DFT results

Formula, Space group, Method, Result
Ca5MnCl12, C2/m, r2SCAN+U+rVV10, average Bader volume of Ca 13.1 Å^3; average Bader volume of Mn 11.7 Å^3; average Bader volume of Cl 33.2 Å^3
Y4IrIn, F-43m, r²SCAN, average Bader volume of Y 20.9 Å^3; average Bader volume of Ir 38.2 Å^3; average Bader volume of In 37.5 Å^3
Sc4PtZnGa2, R-3m, r²SCAN, average Bader volume of Sc 11.5 Å^3; average Bader volume of Pt 29.4 Å^3; average Bader volume of Zn 22.3 Å^3; average Bader volume of Ga 24.6 Å^3
Hg2CdS3, Cc, r2SCAN+rVV10, average Bader volume of Hg 25.1 Å^3; average Bader volume of Cd 20.5 Å^3; average Bader volume of S 27.2 Å^3
MnGaBrCl4, C2/m, r2SCAN+U+rVV10, average Bader volume of Mn 13.4 Å^3; average Bader volume of Ga 10.9 Å^3; average Bader volume of Br 38.8 Å^3; average Bader volume of Cl 31.9 Å^3
BaSrYSbO6, P222, r²SCAN, average Bader volume of Ba 22.4 Å^3; average Bader volume of Sr 17.3 Å^3; average Bader volume of Y 11.8 Å^3; average Bader volume of Sb 8.7 Å^3; average Bader volume of O 14.3 Å^3
Ba4In2Te2S5, P4/mbm, r2SCAN+rVV10, average Bader volume of Ba 26.7 Å^3; average Bader volume of In 19.7 Å^3; average Bader volume of Te 43.4 Å^3; average Bader volume of S 30.7 Å^3
Ni13Pt3, Amm2, r²SCAN, average Bader volume of Ni 10.5 Å^3; average Bader volume of Pt 16.2 Å^3
AgPtAsO6, P-31c, r²SCAN, average Bader volume of Ag 14.4 Å^3; average Bader volume of Pt 11.9 Å^3; average Bader volume of As 6.1 Å^3; average Bader volume of O 11.5 Å^3
Sn(PO4)(OH), P-1, r²SCAN, average Bader volume of Sn 9.5 Å^3; average Bader volume of H 1.8 Å^3; average Bader volume of P 2.7 Å^3; average Bader volume of O 15.7 Å^3
Sr2Pd5Au12, R-3m, r²SCAN, average Bader volume of Sr 18.3 Å^3; average Bader volume of Pd 16.6 Å^3; average Bader volume of Au 20.2 Å^3
K2TlRhBr6, R-3, r2SCAN+rVV10, average Bader volume of K 23.7 Å^3; average Bader volume of Tl 30.3 Å^3; average Bader volume of Rh 14.7 Å^3; average Bader volume of Br 37.7 Å^3
ScMgNi, I4mm, r²SCAN, average Bader volume of Sc 13.2 Å^3; average Bader volume of Mg 10.5 Å^3; average Bader volume of Ni 29.9 Å^3
Co7Ni5, Pmm2, r²SCAN, average Bader volume of Co 10.5 Å^3; average Bader volume of Ni 10.8 Å^3
MgV3Ru4, P4/mmm, r²SCAN, average Bader volume of Mg 5.2 Å^3; average Bader volume of V 9.1 Å^3; average Bader volume of Ru 19.4 Å^3
Ti3Mo2Ir, Cmmm, r²SCAN, average Bader volume of Ti 9.8 Å^3; average Bader volume of Mo 19.8 Å^3; average Bader volume of Ir 22.9 Å^3
Y3Fe2CoNi6, R-3m, r²SCAN, average Bader volume of Y 14.6 Å^3; average Bader volume of Fe 12.8 Å^3; average Bader volume of Co 15.5 Å^3; average Bader volume of Ni 15.0 Å^3
Zr6AuC4, Cmcm, r²SCAN, average Bader volume of Zr 13.3 Å^3; average Bader volume of Au 28.6 Å^3; average Bader volume of C 15.2 Å^3
Cu6Ga, R-3, r²SCAN, average Bader volume of Cu 11.8 Å^3; average Bader volume of Ga 12.9 Å^3
ScRh2Ir, Cmmm, r²SCAN, average Bader volume of Sc 9.4 Å^3; average Bader volume of Rh 16.3 Å^3; average Bader volume of Ir 17.2 Å^3
V2W5Mo, Pbam, r²SCAN, average Bader volume of V 10.3 Å^3; average Bader volume of W 17.0 Å^3; average Bader volume of Mo 16.1 Å^3
La2CrRh3As4, P-4m2, r²SCAN, average Bader volume of La 21.1 Å^3; average Bader volume of Cr 13.4 Å^3; average Bader volume of Rh 18.9 Å^3; average Bader volume of As 19.3 Å^3
Tm3Cu4Sn4, Immm, r²SCAN, average Bader volume of Tm 16.6 Å^3; average Bader volume of Cu 16.0 Å^3; average Bader volume of Sn 26.4 Å^3
Sr4N2S, Cmcm, r²SCAN, average Bader volume of Sr 20.1 Å^3; average Bader volume of N 23.6 Å^3; average Bader volume of S 34.7 Å^3
BaIn3, P63/mmc, r²SCAN, average Bader volume of Ba 30.2 Å^3; average Bader volume of In 33.0 Å^3
C14H12B2F8N2O2, P21/c, r2SCAN+rVV10, average Bader volume of C 9.1 Å^3; average Bader volume of H 5.4 Å^3; average Bader volume of B 1.0 Å^3; average Bader volume of O 17.1 Å^3; average Bader volume of N 10.9 Å^3; average Bader volume of F 16.0 Å^3
V6Ga5, P63/mmc, r²SCAN, average Bader volume of V 11.8 Å^3; average Bader volume of Ga 17.4 Å^3
Hf2ZrNiPd3As4, Pm, r²SCAN, average Bader volume of Hf 13.9 Å^3; average Bader volume of Zr 13.6 Å^3; average Bader volume of Ni 13.1 Å^3; average Bader volume of Pd 18.3 Å^3; average Bader volume of As 21.0 Å^3
Pd8BiAs2, P-1, r²SCAN, average Bader volume of Pd 16.2 Å^3; average Bader volume of Bi 19.8 Å^3; average Bader volume of As 14.6 Å^3
Y6Co2Sb, Immm, r²SCAN, average Bader volume of Y 21.7 Å^3; average Bader volume of Co 28.5 Å^3; average Bader volume of Sb 44.1 Å^3
Zr3Rh4P4, Immm, r²SCAN, average Bader volume of Zr 13.2 Å^3; average Bader volume of Rh 15.7 Å^3; average Bader volume of P 16.1 Å^3
Ca3Zn6Sn5, Pmmn, r²SCAN, average Bader volume of Ca 15.1 Å^3; average Bader volume of Zn 19.1 Å^3; average Bader volume of Sn 31.1 Å^3